HSE06 run on monoclinic BaSrLa2Au4Sn4 in C2/m, #12 finished: unit cell volume = 679.9 Å³, number of formula units Z = 2
r2SCAN run on trigonal Ti3TaC2As2 in P3m1, #156 finished: unit cell volume = 107.9 Å³, number of atoms in the cell = 8
r2SCAN run on orthorhombic Cr5Ir6Al in Immm, #71 finished: unit cell volume (Z = 2) = 327.1 Å³
r²SCAN+D3(BJ)-ATM run on Sc3CF3 in R-3 finished: unit cell volume (hexagonal axes) = 553.8 Å³, number of formula units Z = 6, volume per atom = 13.18 Å³
MS2 run on tetragonal Ag3Cl2F in I4/mmm, #139 finished: unit cell volume (12 atoms) = 230.9 Å³, volume per atom = 19.24 Å³
HSE06 run on rhombohedral MnNi3 in R-3m, #166 finished: unit cell volume (hexagonal axes, Z = 3) = 138.9 Å³
r2SCAN run on hexagonal Hf15MoC16 in P63/mmc, #194 finished: unit cell volume = 788.5 Å³, number of atoms in the cell = 64
PBEsol+D3 run on tetragonal copper aluminum ditelluride in P-4m2, #115 finished: unit cell volume (4 atoms) = 104.8 Å³
AM05 run on rock-salt quicklime finished: unit cell volume = 109.3 Å³, number of atoms in the cell = 8, volume per atom = 13.66 Å³
EAM (force field) run on tetragonal TaNi4 in I4/m, #87 finished: unit cell volume = 116.8 Å³, number of formula units Z = 2
r²SCAN+rVV10 run on In2BiTe in R-3m finished: unit cell volume (hexagonal axes, 12 atoms) = 357.2 Å³
HSE06 run on Rb2SrP4O12 in I-4 finished: unit cell volume (38 atoms) = 613.7 Å³, volume per atom = 16.15 Å³
r2SCAN run on Nb10Ge6N in P-31m finished: unit cell volume = 269.8 Å³, number of atoms in the cell = 17, volume per atom = 15.87 Å³
r2SCAN run on hexagonal RuOF2 in P6/mmm, #191 finished: unit cell volume = 527.5 Å³, number of atoms in the cell = 24
r2SCAN run on monoclinic LiCu5Si2 in P21/m, #11 finished: unit cell volume = 187.2 Å³, number of formula units Z = 2
revPBE run on hcp silver in P63/mmc, #194 finished: unit cell volume = 37.24 Å³, number of atoms in the cell = 2
HSE06 run on monoclinic YCu2ScTe4 in P2/m, #10 finished: unit cell volume (Z = 1) = 226.3 Å³, volume per atom = 28.29 Å³
r2SCAN run on hexagonal ThHg2 in P63/mmc, #194 finished: unit cell volume (6 atoms) = 155.2 Å³
r²SCAN+rVV10 run on orthorhombic copper germanium telluride in Imm2, #44 finished: unit cell volume = 316.4 Å³, number of atoms in the cell = 12
HSE06 run on CaInClBr2 in Cmcm finished: unit cell volume = 645.8 Å³, number of atoms in the cell = 20
MACE-MPA-0 (machine-learned potential) run on orthorhombic TaW2Ti in Imm2, #44 finished: unit cell volume (Z = 2) = 133.1 Å³
MACE-MPA-0 (machine-learned potential) run on tetragonal SrNi2Si2 in I4/mmm, #139 finished: unit cell volume (10 atoms) = 169.4 Å³, volume per atom = 16.94 Å³
PBEsol run on InAs in P63/mmc finished: unit cell volume = 91.20 Å³, number of formula units Z = 2
PBE run on trigonal SnGeSi2Te8 in P3, #143 finished: unit cell volume = 612.7 Å³, number of formula units Z = 1
RPBE run on SnO2 in P3221 finished: unit cell volume (Z = 3) = 178.6 Å³, volume per atom = 19.84 Å³
r2SCAN run on hexagonal ditungsten trinitride finished: unit cell volume = 115.3 Å³, number of atoms in the cell = 10
r2SCAN run on rhombohedral Hf3N2S in R-3m, #166 finished: unit cell volume (hexagonal axes) = 241.6 Å³, number of formula units Z = 3
MS1 run on MgNbCo2 in Fm-3m finished: unit cell volume (16 atoms) = 219.0 Å³
r2SCAN run on PbSnTe2 in P4/mmm finished: unit cell volume (4 atoms) = 134.8 Å³
PBE run on orthorhombic Nb5Ga13 in Cmmm, #65 finished: unit cell volume (Z = 2) = 586.1 Å³, volume per atom = 16.28 Å³
r2SCAN run on tetragonal Zr4GaP in P4/mcc, #124 finished: unit cell volume (12 atoms) = 232.2 Å³, volume per atom = 19.35 Å³
Stillinger-Weber (force field) run on monoclinic Cd2HgZn2Se3S2 in Cm, #8 finished: unit cell volume = 490.7 Å³, number of formula units Z = 2